* TaNbWRu (F-43m, #216): r²SCAN color coordinate L* 84, a* (CIELAB colour) 3, CIE b* 5, C* (CIELAB color) 6
* Au2ZrAl (Fm-3m, #225): r²SCAN color coordinate L* 79, a* (CIELAB colour) 1, CIE b* 4, C* (CIELAB color) 4